Computed values

PET-MAD-S 1.6 (machine-learned potential) run on K2PbBi2 (Ibam) finished: unit cell volume = 897.1 Å³, number of formula units Z = 4
PET-OMAD-S (machine-learned potential) run on lonsdaleite Ge finished: unit cell volume (4 atoms) = 91.07 Å³
DFT (PBEsol) run on monoclinic Sc6BiSe3 (P21/m) finished: volume of the conventional unit cell (20 atoms) = 437.4 Å³
PET-OMat-S (machine-learned potential) run on orthorhombic BaSrRhH5 (Imm2) finished: cell volume V (Z = 2) = 244.8 Å³, volume per atom = 15.30 Å³
DFT (PBEsol) run on monoclinic Co2AgAl2 (C2/m) finished: conventional cell volume = 133.2 Å³, number of formula units Z = 2
r²SCAN+D4 run on NaCl-type BaPo finished: unit cell volume (8 atoms) = 369.8 Å³
DFT (r2SCAN) run on hexagonal Zr2PtAuAl2 (P-6m2) finished: cell volume = 107.9 Å³, number of atoms in the cell = 6
vdW-DF2 run on Ru2SiP (P4/mmm) finished: unit cell volume = 55.38 Å³, number of formula units Z = 1
DFT (r2SCAN) run on monoclinic Ca2Al3GaSe8 (Pm) finished: volume of the conventional unit cell (14 atoms) = 356.4 Å³, volume per atom = 25.45 Å³
GFN1-xTB (tight binding) run on Ga6AlAs7 (R3m) finished: cell volume (hexagonal axes) = 995.7 Å³, number of atoms in the cell = 42
DFT (r2SCAN) run on orthorhombic Ti3Ir2NiGa2Al (Amm2) finished: volume of the unit cell (18 atoms) = 263.2 Å³
PET-OMAD-S (machine-learned potential) run on Pt2CdGa (P4/mmm) finished: volume of the conventional unit cell (Z = 1) = 62.40 Å³
GFN1-xTB (tight binding) run on tetragonal In4SbAsP2 (P-42m) finished: unit cell volume = 229.2 Å³, number of formula units Z = 1, volume per atom = 28.66 Å³
hybrid DFT (HSE06) run on triclinic Cu3AgCd2Ge2Se4Te4 (P1) finished: volume of the unit cell (16 atoms) = 429.0 Å³
HSEsol run on rhombohedral MgAl2Se4 (R-3m) finished: cell volume (hexagonal axes, 21 atoms) = 504.2 Å³
r²SCAN+rVV10 run on tetragonal Cu2ZnGeSe4 (I-4) finished: unit cell volume (Z = 2) = 343.5 Å³, volume per atom = 21.47 Å³